First-principles data

Within r²SCAN, WMg$_2$CuO$_6$ [#14] is found to have an energy offset ΔE to the next same-spin valence band of 0.00 eV.

Within r²SCAN, Ti$_3$La$_4$O$_{12}$ [#148] is found to have a largest ω$_{LO}$ among the polar modes of 743 cm^-1.

Within r²SCAN, InRhZrMg [#216] is found to have an energy above the convex hull of 66 meV atom⁻¹, a cohesive energy E$_c$ of 4.36 eV atom⁻¹ and a density of 7.70 g cm⁻³.

Within r2SCAN+rVV10 with HSE06 band edges, Ga on Be's site in Be(H2PO2)2 [P41212] is found to have a (+/0) thermodynamic transition level above the valence band edge of 4.50 eV, a (+/0) thermodynamic transition level below the conduction band edge of 3.02 eV, a (0/−) thermodynamic transition level above the valence band edge of 4.83 eV and a (0/−) thermodynamic transition level below the conduction band edge of 2.69 eV.

Within r²SCAN, CdAl4Sb4Te [R3m] is found to have an orientationally averaged effective hole mass (harmonic average) of 0.221 m0.

Within r²SCAN, NbSiO4 [I41/amd] (at 300 K) is found to have a phononic part of the thermal conductivity for heat flow along the crystallographic a axis of 18 W m⁻¹ K⁻¹, a κ$_{ph}$ ∥ b of 18 W m⁻¹ K⁻¹ and a lattice thermal conductivity κ$_l$ in the c direction of 28 W m⁻¹ K⁻¹.

Sn$_2$K$_2$Se$_3$ [#199] was studied in r²SCAN, where its magnetic moment per atom equals 0.00 μB per atom.

Within r²SCAN, Ga$_3$ZnCu [#12] is found to have a real part of the relative permittivity at 633 nm of -26 and an imaginary relative permittivity (2nk) at 633 nm of 24.

P-type conduction in ZnCu$_2$SiTeSe$_3$ [#8] was studied in r2SCAN with spin–orbit coupling (remark: The undoped crystal's own electrons and holes change the coefficient by 10 μV/K or more up to 10¹⁸ per cm³ at 600 K and up to 10¹⁹ at 900 K, and the second set's often at heavier doping and lower temperature too. Those values, of which some even have their sign reversed, hang on the gap, and on giving electrons and holes the same relaxation time. r2SCAN usually makes a gap too narrow. HSE06 gives these bands a gap of 1.27 eV), where its peak relaxation-time-normalized power factor at room temperature with S at least 100 μV K⁻¹ in absolute value equals 7.2 ×10¹⁰ W/(m K² s).

Within r2SCAN, averaged at 300 K, over all directions, CsBSe$_3$ [#14] is found to have a mean hole effective mass m$_h$* of 1.64 m0.

BiNiDy [#216] was studied in r²SCAN, where its phonon frequency ω of the mode with the highest Raman intensity equals 166 cm^-1, its strongest Raman peak area as % of total spectral area equals 57, its scattering efficiency of the strongest Raman line equals 27000 ×10⁻⁹ per cm per sr, its Raman scattering efficiency integrated over the whole spectrum equals 47000 ×10⁻⁹ per cm per sr and its orientationally averaged clamped-ion permittivity equals 19.79.

Within r²SCAN, the (110) WTa surface [#129] (terminated by WTa over WTa) is found to have a change in distance of the outermost Ta atoms from the slab midplane on relaxation of -0.01 Å and a change in distance of the outermost W atoms from the slab midplane on relaxation of -0.09 Å.